Calculated properties

* Fe-Co-Ni compound Fe7Co5Ni2 (P2/m): EAM (force field) cell volume V (14 atoms) 159.8 Å³
* CaLaAgTe2Se (Cmcm): r²SCAN+rVV10 cell volume V 697.7 Å³, number of formula units Z 4